Calculated properties

SevenNet-0 (machine-learned potential) run on MnFe₂CoNi₈ in #12 finished: volume of the unit cell (24 atoms) = 266.9 Å³
DFT-r2SCAN run on La3Co7Pd2 in R-3m finished: unit cell volume (hexagonal axes) = 599.4 Å³, number of atoms in the cell = 36
DFT-PBE run on delafossite CuScO₂ in #166 finished: unit cell volume (hexagonal axes, Z = 3) = 157.2 Å³
DFT-PBEsol run on SrCaMgAsSb in #36 finished: volume of the unit cell (Z = 4) = 575.7 Å³, volume per atom = 28.78 Å³
PBE+D3(BJ) run on CdI2-type PtSe₂ finished: conventional cell volume (Z = 1) = 59.20 Å³, volume per atom = 19.73 Å³
SOGGA run on AlB2-type HfB₂ finished: unit cell volume = 29.06 Å³, number of formula units Z = 1
r2SCAN+U run on CrRhSbO6 in P42nm finished: unit cell volume = 191.7 Å³, number of formula units Z = 2
BLYP run on Ba2PdPtH8 in C2/m finished: volume of the conventional unit cell = 371.7 Å³, number of formula units Z = 2
DFT-r2SCAN run on Ti3Mo2Pt in Cmmm finished: unit cell volume = 372.2 Å³, number of formula units Z = 4, volume per atom = 15.51 Å³
DFT-PBE run on NiS in #131 finished: volume of the unit cell = 64.54 Å³, number of formula units Z = 2, volume per atom = 16.13 Å³
MS-B86bl run on Y₂AsSb in #123 finished: unit-cell volume = 109.7 Å³, number of formula units Z = 1
MACE-MPA-0 (machine-learned potential) run on Mg₃Ni₄Pd₂Sb₃ in #44 finished: volume of the unit cell (Z = 2) = 378.5 Å³